Calculated properties

r2SCAN+SOC gives hole carriers in LaO$_6$RhTe (P$\bar{3}$1c) (remark: The holes are so heavy that they may hop rather than move in bands, which the calculation assumes) a Seebeck coefficient S at T = 900 K and doping concentration 1e+18 cm⁻³ of 892 uV/K, a Seebeck coefficient S at T = 900 K and doping concentration 1e+19 cm⁻³ of 693 uV/K, a Seebeck coefficient S at T = 900 K and doping concentration 1e+20 cm⁻³ of 495 uV/K and a Seebeck coefficient S at T = 900 K and doping concentration 1e+21 cm⁻³ of 296 uV/K.

r2SCAN+SOC predicts that hole carriers in ordered ZnTe$_{0.25}$Se$_{0.5}$S$_{0.25}$ (I$\bar{4}$2m) has a Seebeck coefficient S at T = 900 K and doping concentration 1e+18 cm⁻³ of 675 uV/K, a Seebeck coefficient S at T = 900 K and doping concentration 1e+19 cm⁻³ of 477 uV/K, a Seebeck coefficient S at T = 900 K and doping concentration 1e+20 cm⁻³ of 286 uV/K and a Seebeck coefficient S at T = 900 K and doping concentration 1e+21 cm⁻³ of 129 uV/K.

r2SCAN+SOC gives hole carriers in BaCuLaSSe$_2$ (Cmcm) a Seebeck coefficient S at T = 900 K and doping concentration 1e+18 cm⁻³ of 747 uV/K, a Seebeck coefficient S at T = 900 K and doping concentration 1e+19 cm⁻³ of 553 uV/K, a Seebeck coefficient S at T = 900 K and doping concentration 1e+20 cm⁻³ of 358 uV/K and a Seebeck coefficient S at T = 900 K and doping concentration 1e+21 cm⁻³ of 180 uV/K.

HSE06+SOC gives holes in YbPo (Fm-3m) a Seebeck coefficient S at T = 900 K and doping concentration 1e+19 cm⁻³ of 236 uV/K.

HSE06+SOC predicts that hole carriers in MgO$_6$SnTe (P321) (remark: The holes are so heavy that they may hop rather than move in bands, which the calculation assumes) has a Seebeck coefficient S at T = 900 K and doping concentration 1e+18 cm⁻³ of 885 uV/K, a Seebeck coefficient S at T = 900 K and doping concentration 1e+19 cm⁻³ of 687 uV/K, a Seebeck coefficient S at T = 900 K and doping concentration 1e+20 cm⁻³ of 489 uV/K and a Seebeck coefficient S at T = 900 K and doping concentration 1e+21 cm⁻³ of 290 uV/K.

r2SCAN+SOC gives holes in brownmillerite Sr2In2O5 (Ima2) a Seebeck coefficient S at T = 900 K and doping concentration 1e+18 cm⁻³ of 632 uV/K, a Seebeck coefficient S at T = 900 K and doping concentration 1e+19 cm⁻³ of 433 uV/K, a Seebeck coefficient S at T = 900 K and doping concentration 1e+20 cm⁻³ of 235 uV/K and a Seebeck coefficient S at T = 900 K and doping concentration 1e+21 cm⁻³ of 57 uV/K.

r2SCAN+SOC gives negative charge carriers (e⁻) in CdHg$_2$Se$_3$ (Cc) (remark: The undoped crystal's own electrons and holes change the coefficient by 10 μV/K or more up to 10¹⁸ per cm³ at 300 K, up to 10¹⁸ at 600 K and up to 10¹⁹ at 900 K, and the second set's often at heavier doping and lower temperature too. Those values hang on the gap, and on giving electrons and holes the same relaxation time. r2SCAN can close a real gap) a Seebeck coefficient S at T = 900 K and doping concentration 1e+18 cm⁻³ of -61 uV/K and a Seebeck coefficient S at T = 900 K and doping concentration 1e+19 cm⁻³ of -82 uV/K.

r2SCAN+SOC gives negative charge carriers (e⁻) in yttrium scandate (Imma) a Seebeck coefficient S at T = 900 K and doping concentration 1e+18 cm⁻³ of -640 uV/K, a Seebeck coefficient S at T = 900 K and doping concentration 1e+19 cm⁻³ of -443 uV/K, a Seebeck coefficient S at T = 900 K and doping concentration 1e+20 cm⁻³ of -257 uV/K and a Seebeck coefficient S at T = 900 K and doping concentration 1e+21 cm⁻³ of -130 uV/K.

r2SCAN+SOC gives negative charge carriers (e⁻) in GeIn$_3$O$_6$ (Cmc2$_1$) (remark: The undoped crystal's own electrons and holes change the coefficient by 10 μV/K or more up to 10²¹ per cm³ at 300 K, up to 10²¹ at 600 K and up to 10²¹ at 900 K, and the second set's often at heavier doping and lower temperature too. Those values, of which some even have their sign reversed, hang on the overlap, and on giving electrons and holes the same relaxation time. r2SCAN can close a real gap. HSE06 gives these bands no gap) a Seebeck coefficient S at T = 900 K and doping concentration 1e+18 cm⁻³ of -2 uV/K, a Seebeck coefficient S at T = 900 K and doping concentration 1e+19 cm⁻³ of -2 uV/K, a Seebeck coefficient S at T = 900 K and doping concentration 1e+20 cm⁻³ of -2 uV/K and a Seebeck coefficient S at T = 900 K and doping concentration 1e+21 cm⁻³ of 2 uV/K.

HSE06+SOC predicts that negative charge carriers (e⁻) in CsMo$_2$O$_8$Y (P2/c) has a Seebeck coefficient S at T = 900 K and doping concentration 1e+18 cm⁻³ of -788 uV/K, a Seebeck coefficient S at T = 900 K and doping concentration 1e+19 cm⁻³ of -589 uV/K, a Seebeck coefficient S at T = 900 K and doping concentration 1e+20 cm⁻³ of -392 uV/K and a Seebeck coefficient S at T = 900 K and doping concentration 1e+21 cm⁻³ of -200 uV/K.

r2SCAN+SOC gives negative charge carriers (e⁻) in In$_2$SSe$_3$Zn (P1) a Seebeck coefficient S at T = 900 K and doping concentration 1e+18 cm⁻³ of -414 uV/K, a Seebeck coefficient S at T = 900 K and doping concentration 1e+19 cm⁻³ of -225 uV/K and a Seebeck coefficient S at T = 900 K and doping concentration 1e+20 cm⁻³ of -84 uV/K.

DFT-HSE06 gives holes in the valence band of Cs$_2$NaErF$_6$ (Fm-3m, cubic) (remark: The holes are so heavy that they may hop rather than move in bands, which the calculation assumes) a Seebeck coefficient S at T = 900 K and doping concentration 1e+18 cm⁻³ of 967 uV/K, a Seebeck coefficient S at T = 900 K and doping concentration 1e+19 cm⁻³ of 769 uV/K, a Seebeck coefficient S at T = 900 K and doping concentration 1e+20 cm⁻³ of 571 uV/K and a Seebeck coefficient S at T = 900 K and doping concentration 1e+21 cm⁻³ of 372 uV/K.

r2SCAN+SOC predicts that hole carriers in InSe$_3$Si (P$\bar{3}$1m) has a Seebeck coefficient S at T = 900 K and doping concentration 1e+18 cm⁻³ of 744 uV/K, a Seebeck coefficient S at T = 900 K and doping concentration 1e+19 cm⁻³ of 552 uV/K, a Seebeck coefficient S at T = 900 K and doping concentration 1e+20 cm⁻³ of 354 uV/K and a Seebeck coefficient S at T = 900 K and doping concentration 1e+21 cm⁻³ of 163 uV/K.

r2SCAN+SOC gives electrons in hexagonal Na3Sb (P63/mmc) a Seebeck coefficient S at T = 900 K and doping concentration 1e+18 cm⁻³ of -375 uV/K, a Seebeck coefficient S at T = 900 K and doping concentration 1e+19 cm⁻³ of -197 uV/K and a Seebeck coefficient S at T = 900 K and doping concentration 1e+20 cm⁻³ of -86 uV/K.

HSE06+SOC gives electrons in Ca4Hf4O11 (Pm) a Seebeck coefficient S at T = 900 K and doping concentration 1e+18 cm⁻³ of -660 uV/K, a Seebeck coefficient S at T = 900 K and doping concentration 1e+19 cm⁻³ of -463 uV/K, a Seebeck coefficient S at T = 900 K and doping concentration 1e+20 cm⁻³ of -270 uV/K and a Seebeck coefficient S at T = 900 K and doping concentration 1e+21 cm⁻³ of -116 uV/K.

HSE06+SOC predicts that hole carriers in Al$_4$As$_4$SeZn (R3m) has a Seebeck coefficient S at T = 900 K and doping concentration 1e+18 cm⁻³ of 629 uV/K, a Seebeck coefficient S at T = 900 K and doping concentration 1e+19 cm⁻³ of 432 uV/K, a Seebeck coefficient S at T = 900 K and doping concentration 1e+20 cm⁻³ of 248 uV/K and a Seebeck coefficient S at T = 900 K and doping concentration 1e+21 cm⁻³ of 113 uV/K.

r2SCAN+SOC predicts that hole carriers in AlB$_2$Rh$_5$Sc$_2$ (P4/mbm) (remark: The undoped crystal's own electrons and holes change the coefficient by 10 μV/K or more up to 10²¹ per cm³ at 300 K, up to 10²¹ at 600 K and up to 10²¹ at 900 K, and the second set's often at heavier doping and lower temperature too. Those values hang on the overlap, and on giving electrons and holes the same relaxation time. r2SCAN can close a real gap. HSE06 gives these bands no gap) has a Seebeck coefficient S at T = 900 K and doping concentration 1e+18 cm⁻³ of 28 uV/K, a Seebeck coefficient S at T = 900 K and doping concentration 1e+19 cm⁻³ of 28 uV/K, a Seebeck coefficient S at T = 900 K and doping concentration 1e+20 cm⁻³ of 29 uV/K and a Seebeck coefficient S at T = 900 K and doping concentration 1e+21 cm⁻³ of 31 uV/K.

r2SCAN+SOC gives negative charge carriers (e⁻) in cesium aluminum molybdate (P$\bar{3}$m1) (remark: The electrons are so heavy that they may hop rather than move in bands, which the calculation assumes) a Seebeck coefficient S at T = 900 K and doping concentration 1e+18 cm⁻³ of -838 uV/K, a Seebeck coefficient S at T = 900 K and doping concentration 1e+19 cm⁻³ of -639 uV/K, a Seebeck coefficient S at T = 900 K and doping concentration 1e+20 cm⁻³ of -441 uV/K and a Seebeck coefficient S at T = 900 K and doping concentration 1e+21 cm⁻³ of -241 uV/K.

r2SCAN+SOC gives electrons in BaSr2Ti2O7 (I4/mmm) a Seebeck coefficient S at T = 900 K and doping concentration 1e+18 cm⁻³ of -656 uV/K, a Seebeck coefficient S at T = 900 K and doping concentration 1e+19 cm⁻³ of -458 uV/K, a Seebeck coefficient S at T = 900 K and doping concentration 1e+20 cm⁻³ of -261 uV/K and a Seebeck coefficient S at T = 900 K and doping concentration 1e+21 cm⁻³ of -81 uV/K.

HSE06+SOC gives negative charge carriers (e⁻) in Hf$_2$La$_2$O$_5$S$_2$ (I4/mmm) a Seebeck coefficient S at T = 900 K and doping concentration 1e+18 cm⁻³ of -570 uV/K, a Seebeck coefficient S at T = 900 K and doping concentration 1e+19 cm⁻³ of -372 uV/K and a Seebeck coefficient S at T = 900 K and doping concentration 1e+20 cm⁻³ of -175 uV/K.

HSE06+SOC gives negative charge carriers (e⁻) in C$_3$GaNSi$_3$ (Pm) a Seebeck coefficient S at T = 900 K and doping concentration 1e+18 cm⁻³ of -593 uV/K, a Seebeck coefficient S at T = 900 K and doping concentration 1e+19 cm⁻³ of -396 uV/K, a Seebeck coefficient S at T = 900 K and doping concentration 1e+20 cm⁻³ of -210 uV/K and a Seebeck coefficient S at T = 900 K and doping concentration 1e+21 cm⁻³ of -97 uV/K.

r2SCAN+SOC gives negative charge carriers (e⁻) in BiRhS (P2$_1$3) (remark: The undoped crystal's own electrons and holes change the coefficient by 10 μV/K or more up to 10¹⁹ per cm³ at 600 K and up to 10²⁰ at 900 K, and the second set's often at heavier doping and lower temperature too. Those values, of which some even have their sign reversed, hang on the gap, and on giving electrons and holes the same relaxation time. r2SCAN usually makes a gap too narrow. HSE06 gives these bands a gap of 0.74 eV) a Seebeck coefficient S at T = 900 K and doping concentration 1e+18 cm⁻³ of 99 uV/K, a Seebeck coefficient S at T = 900 K and doping concentration 1e+19 cm⁻³ of 44 uV/K, a Seebeck coefficient S at T = 900 K and doping concentration 1e+20 cm⁻³ of -282 uV/K and a Seebeck coefficient S at T = 900 K and doping concentration 1e+21 cm⁻³ of -202 uV/K.

HSE06+SOC gives holes in Zn2TeSe (R3m) a Seebeck coefficient S at T = 900 K and doping concentration 1e+18 cm⁻³ of 554 uV/K, a Seebeck coefficient S at T = 900 K and doping concentration 1e+19 cm⁻³ of 358 uV/K, a Seebeck coefficient S at T = 900 K and doping concentration 1e+20 cm⁻³ of 183 uV/K and a Seebeck coefficient S at T = 900 K and doping concentration 1e+21 cm⁻³ of 70 uV/K.

r2SCAN+SOC gives negative charge carriers (e⁻) in TbTe$_2$Tl (R$\bar{3}$m) (remark: The undoped crystal's own electrons and holes change the coefficient by 10 μV/K or more up to 10¹⁸ per cm³ at 600 K and up to 10¹⁹ at 900 K, and the second set's often at heavier doping and lower temperature too. Those values hang on the gap, and on giving electrons and holes the same relaxation time. r2SCAN usually makes a gap too narrow. In the DFT code and without spin-orbit coupling, HSE06 gives these bands a gap of 0.94 eV) a Seebeck coefficient S at T = 900 K and doping concentration 1e+18 cm⁻³ of -36 uV/K, a Seebeck coefficient S at T = 900 K and doping concentration 1e+19 cm⁻³ of -474 uV/K, a Seebeck coefficient S at T = 900 K and doping concentration 1e+20 cm⁻³ of -329 uV/K and a Seebeck coefficient S at T = 900 K and doping concentration 1e+21 cm⁻³ of -136 uV/K.